r²SCAN run on monoclinic Ca₃LaRh₂ (C2/m) finished: lanthanum electric field gradient (Vzz) = 8.64 ×10²¹ V/m², EFG asymmetry parameter η at the La site = 0.11, absolute value of the nuclear quadrupole coupling constant of lanthanum = 43.0 MHz, highest La NQR frequency = 9.21 MHz
r2SCAN+rVV10 run on trigonal ordered CsYTe₁.₅Se₀.₅ (P3m1) finished: selenium electric field gradient (Vzz) = -2.60 ×10²¹ V/m², EFG asymmetry parameter η at the Se site = 0.00
r2SCAN+rVV10 run on tetragonal Cs₂AgCl₅ (I4mm) finished: cesium electric field gradient (Vzz) = 6.84 ×10²¹ V/m², EFG asymmetry parameter η at the Cs site = 0.12, absolute value of the nuclear quadrupole coupling constant of cesium = 0.567 MHz, highest Cs NQR frequency = 0.121 MHz, silver electric field gradient (Vzz) = -11.1 ×10²¹ V/m², EFG asymmetry parameter η at the Ag site = 0.00
r²SCAN run on orthorhombic LaCo₂Ga₃ (Cmcm) finished: lanthanum electric field gradient (Vzz) = -13.0 ×10²¹ V/m², EFG asymmetry parameter η at the La site = 0.01, absolute value of the nuclear quadrupole coupling constant of lanthanum = 64.6 MHz, highest La NQR frequency = 13.8 MHz, cobalt electric field gradient (Vzz) = 2.23 ×10²¹ V/m², EFG asymmetry parameter η at the Co site = 0.14